First-principles data

| Crystal | Symmetry | Case | Theory | Remark | Result | experiment |
|---|---|---|---|---|---|---|
| Eu3Dy2Si3 | P4/mbm | - | PET-OMat, harmonic, on a structure that the potential relaxed and DFT didn't | - | ratio of the lowest phonon gap's upper edge to its lower (1 if there is no gap) by a learned potential 1.52; zero-point energy by a learned potential 24.4 meV per atom; vibrational entropy at 298 K by a learned potential 332.8 J/(mol K) | - |
| PtIn$_3$ | Cmcm, #63 | - | r²SCAN | - | energy above hull 51 meV/atom; cohesive energy 3.63 eV/atom; states at Fermi level 0.24 per eV per atom; unenhanced Sommerfeld coefficient 2.28 mJ/(mol K²); density 10.39 g/cm³; formation energy with spin-orbit coupling -0.395 eV/atom | - |
| ZrPd$_2$Au | I4/mmm, #139 | external pressure of 5 GPa | PBEsol+DMFT | - | electronic heat capacity coefficient γ 3.088 mJ/(mol K²) | - |
| La3ScGa2 | Ibam | - | r²SCAN | - | energy above hull 54 meV/atom; cohesive energy 4.05 eV/atom; states at Fermi level 0.64 per eV per atom; unenhanced Sommerfeld coefficient 9.12 mJ/(mol K²); density 5.75 g/cm³ | - |
| Tl$_4$ThTe$_4$ | C2/m, #12 | - | r²SCAN+rVV10 | - | isochoric heat capacity (50 K) 161.1 J/(mol K); isochoric heat capacity (100 K) 203.4 J/(mol K); isochoric heat capacity (200 K) 218.7 J/(mol K); isochoric heat capacity (298 K) 222.3 J/(mol K); isochoric heat capacity (600 K) 224.1 J/(mol K); isochoric heat capacity (1000 K) 224.1 J/(mol K) | - |
| UNi$_4$Sn | F$\bar{4}$3m, #216 | - | r²SCAN | - | energy above hull 31 meV/atom; cohesive energy 4.78 eV/atom; states at Fermi level 0.89 per eV per atom; unenhanced Sommerfeld coefficient 12.60 mJ/(mol K²); density 11.39 g/cm³; formation energy with spin-orbit coupling -0.244 eV/atom | - |
| 3R-NbSe$_2$ | - | - | PBEsol+DMFT | - | electronic heat capacity coefficient γ 7.911 mJ/(mol K²) | NbSe2 (2H, P63/mmc): Sommerfeld coefficient 18.51 mJ/(mol K²) |
| melt-quenched amorphous W–Ca (78 at.% W and 22 at.% Ca) | - | - | r²SCAN | a learned potential made the glass; the alloy has partly unmixed | vibrational entropy at 300 K 4.69 k_B per atom; zero-point energy 24.9 meV/atom | - |